Calculated properties

Crystal; Symmetry; Functional; Result; experiment
Ta2Re7; P-3m1; PBEsol; "elastic modulus C33 516.8 GPa; elastic modulus C44 136.2 GPa; ν (Hill average) 0.321; polycrystalline P-wave velocity 5.084 km s⁻¹; polycrystalline shear wave velocity 2.611 km s⁻¹; elastic Debye temperature θD 351.2 K"; -
InGeAlTe3; P3m1; PBEsol; "elastic modulus C33 47.89 GPa; elastic modulus C44 30.90 GPa; c-axis unscreened plasma energy 3.280 eV; directionally averaged resistivity–mean free path product 35.35 10⁻¹⁶ Ω m²; resistivity–mean free path product in the basal plane 38.99 10⁻¹⁶ Ω m²; c-axis resistivity–mean free path product 29.79 10⁻¹⁶ Ω m²"; -
Os4Rh5; I4/mmm; PBEsol; "elastic modulus C33 561.8 GPa; elastic modulus C44 263.2 GPa; ν (Hill average) 0.243; polycrystalline P-wave velocity 6.059 km s⁻¹; polycrystalline shear wave velocity 3.529 km s⁻¹; elastic Debye temperature θD 487.1 K"; -
Au3Ag2Sn; R32; HSE06; "elastic modulus C33 163.4 GPa; elastic modulus C44 33.15 GPa; ν (Hill average) 0.394; polycrystalline P-wave velocity 3.216 km s⁻¹; polycrystalline shear wave velocity 1.346 km s⁻¹; elastic Debye temperature θD 171.8 K"; -
Mg2Sc2Cu3Zn; P-4m2; PBEsol; "elastic modulus C33 116.4 GPa; elastic modulus C44 62.91 GPa; ν (Hill average) 0.285; polycrystalline P-wave velocity 5.268 km s⁻¹; polycrystalline shear wave velocity 2.888 km s⁻¹; elastic Debye temperature θD 380.3 K"; -
TiNb2Al2; P4/mbm; PBEsol; "elastic modulus C33 229.1 GPa; elastic modulus C44 127.9 GPa; ν (Hill average) 0.230; polycrystalline P-wave velocity 7.028 km s⁻¹; polycrystalline shear wave velocity 4.162 km s⁻¹; elastic Debye temperature θD 536.9 K"; -
ScPt6Ga; P4/mmm; HSE06; "elastic modulus C33 316.0 GPa; elastic modulus C44 96.29 GPa; ν (Hill average) 0.340; polycrystalline P-wave velocity 4.390 km s⁻¹; polycrystalline shear wave velocity 2.159 km s⁻¹; elastic Debye temperature θD 291.1 K"; -
MgRuNi2C; P4/mmm; HSE06; "elastic modulus C33 542.6 GPa; elastic modulus C44 105.1 GPa; ν (Hill average) 0.276; polycrystalline P-wave velocity 6.920 km s⁻¹; polycrystalline shear wave velocity 3.847 km s⁻¹; elastic Debye temperature θD 566.2 K"; -
bixbyite In2O3; Ia-3; revPBE+D3; "elastic modulus C33 223 GPa; elastic modulus C44 56.4 GPa; elastic modulus C66 56.4 GPa"; -
Ta6FeP2; P-62m; PBEsol; "elastic modulus C33 340.1 GPa; elastic modulus C44 107.4 GPa; ν (Hill average) 0.311; polycrystalline P-wave velocity 5.098 km s⁻¹; polycrystalline shear wave velocity 2.669 km s⁻¹; elastic Debye temperature θD 357.6 K"; -
CuAs2O4; P42/mbc; r²SCAN+D3; "elastic modulus C33 170 GPa; elastic modulus C44 17.6 GPa; elastic modulus C66 30.6 GPa"; -
InSb-I; -; LDA; "elastic modulus C33 66.0 GPa; elastic modulus C44 29.5 GPa; elastic modulus C66 29.5 GPa"; C44 = 30.2 GPa (cubic, single crystal, 298 K)